r²SCAN gives RhTi₅ (Cmcm, orthorhombic) a ρ of 5.65 g/cm3, an energy relative to competing phases of 101 meV/atom, a cohesive energy Ec of 5.04 eV per atom and a N(EF) of 1.24 per eV per atom. r²SCAN+rVV10 predicts that SnBa₂Se₃F₂ (Pnma, orthorhombic) has a ρ of 5.48 g/cm3, an energy relative to competing phases of -55 meV/atom and a cohesive energy Ec of 4.66 eV per atom. r²SCAN gives PtMn₂ (I4₁/amd, tetragonal) a ρ of 11.54 g/cm3, an energy relative to competing phases of 23 meV/atom, a cohesive energy Ec of 4.60 eV per atom and a N(EF) of 0.45 per eV per atom. r²SCAN+rVV10 predicts that a-As₄₇Te₅₃ has a mass density of 5.345 g/cm3, an average CN of 2.523, an average bond length of 2.640 Å and a formation energy E_f of 0.116 eV per atom. r²SCAN gives YAsO₃ (R3m, rhombohedral) a ρ of 4.05 g/cm3, an energy relative to competing phases of 77 meV/atom and a cohesive energy Ec of 5.69 eV per atom. rev-vdW-DF2 predicts that Sb₂Se (P3̄m1, trigonal) has a ρ of 6.15 g/cm3, an energy relative to competing phases of 5 meV/atom and a N(EF) of 0.06 per eV per atom. r²SCAN+U+rVV10 gives V2O4F (C2/m) a ρ of 3.40 g/cm3 and an energy relative to competing phases of 135 meV/atom. HSE06+D3 predicts that SrOCl (C2/m, monoclinic) has a ρ of 3.671 g/cm3, a mean NN distance of 2.284 Å, a unit-cell edge length a of 6.567 Å, a unit-cell parameter b of 5.011 Å, a c lattice constant of 7.662 Å and a β angle of the conventional unit cell of 93.68 deg. r²SCAN predicts that ZnAl2O4 spinel (Fd-3m) has a ρ of 4.62 g/cm3, an energy relative to competing phases of -66 meV/atom and a cohesive energy Ec of 5.75 eV per atom. In the lab, it shows a density of 4.55 g/cm³ (gahnite, specific gravity of mineral). r²SCAN predicts that GaInCu₂SeS₃ (P1, triclinic) has a ρ of 4.90 g/cm3, an energy relative to competing phases of 14 meV/atom and a cohesive energy Ec of 3.69 eV per atom. r²SCAN+rVV10 gives ThK₂O₃ (C2/c, monoclinic) a ρ of 5.42 g/cm3, an energy relative to competing phases of -84 meV/atom and a cohesive energy Ec of 5.62 eV per atom. Measurements on it find a density of 5.4 g/cm³ (monoclinic, Li2TiO3 type, experimental density). r²SCAN+rVV10 predicts that CH₄LaNaO₇P₂ (P2₁/c, monoclinic) has a ρ of 3.40 g/cm3. r²SCAN+rVV10 gives Zr2Nb2C3 (R-3m) a ρ of 7.12 g/cm3, an energy relative to competing phases of 16 meV/atom, a cohesive energy Ec of 7.79 eV per atom and a N(EF) of 0.24 per eV per atom. r²SCAN gives Co₂MnW (P2₁/m, monoclinic) a ρ of 11.85 g/cm3, an energy relative to competing phases of 252 meV/atom, a cohesive energy Ec of 5.02 eV per atom and a N(EF) of 0.60 per eV per atom. r²SCAN predicts that Co₃₆Fe₃₆Nb₄Si₄.₈B₁₉.₂ amorphous alloy (remark: a learned potential made the glass) has a mass density of 7.69 g/cm3. r²SCAN gives Mn₃Co₃S₈ (R3̄m, rhombohedral) a ρ of 4.26 g/cm3.